{"formula": "paraelectric Sn2P2S6", "xc": "HSE06 hybrid DFT", "computed band gap [eV]": 2.43}
{"formula": "tetragonal Sc2RuZn", "sg": "P4/mmm, #123", "xc": "r2SCAN meta-GGA", "reflectance (450 nm) [%]": 42, "reflectance (550 nm) [%]": 48, "reflectance (633 nm) [%]": 49, "reflectance (650 nm) [%]": 49}
{"formula": "monoclinic Ag3Sn5Bi2", "sg": "Pm, #6", "xc": "r²SCAN+rVV10", "formation energy [eV/atom]": 0.03}
{"formula": "ScNbSi2O8", "sg": "I-4m2", "case": "at 300 K", "xc": "r2SCAN meta-GGA", "lattice thermal conductivity (a) [W/(m K)]": 15, "lattice thermal conductivity (b) [W/(m K)]": 15, "lattice thermal conductivity (c) [W/(m K)]": 17}
{"formula": "Fd-3m Ge(110) on Pnma Sb2S3(100)", "xc": "r²SCAN+rVV10 with HSE06 band edges", "valence offset (film less substrate) [eV]": 1.62, "conduction offset (film less substrate) [eV]": 0.510}
{"formula": "monoclinic SrCa(O2)2", "sg": "C2, #5", "xc": "r2SCAN meta-GGA", "largest Pockels coefficient [pm/V]": 0.81, "largest n3r [pm/V]": 5.02, "largest n3r over the permittivity along the field [pm/V]": 0.61}
{"formula": "monoclinic KAgZrTe3", "sg": "P2_1/m, #11", "xc": "r²SCAN+rVV10", "hole mass (along b) [m_e]": 0.18, "hole mass (along [101]) [m_e]": 0.96, "hole mass (at 15° from [10−1]) [m_e]": 4.5}
{"formula": "hexagonal BaYGe4N7", "sg": "P6_3mc, #186", "case": "evaluated at temperature T = 300 K", "xc": "r2SCAN meta-GGA", "lattice thermal conductivity (a) [W/(m K)]": 6.8, "lattice thermal conductivity (b) [W/(m K)]": 6.8, "lattice thermal conductivity (c) [W/(m K)]": 7.7}
{"formula": "RbW2MoO8", "sg": "P-3m1", "xc": "r²SCAN+U shifted to the HSE06 gap", "refractive index at 589 nm (across c)": 2.04, "refractive index at 589 nm (along c)": 2.01}
{"formula": "orthorhombic Gd2Si2O7", "sg": "Pnma, #62", "case": "(210) facet, top layer O, then O", "xc": "r2SCAN meta-GGA", "surface energy [J/m2]": 1.14}
{"formula": "orthorhombic MgZnF4", "sg": "Pnc2, #30", "xc": "r2SCAN meta-GGA", "rms displacement along one axis at 0 K (Mg) [Å]": 0.050, "rms displacement along one axis at 0 K (Zn) [Å]": 0.042, "rms displacement along one axis at 0 K (F) [Å]": 0.060}
{"formula": "Mg2NiAg", "sg": "P4/mmm", "xc": "SevenNet-0 (machine-learned potential)", "lowest optical phonon at the zone centre (negative if imaginary) [cm⁻¹]": 94.61}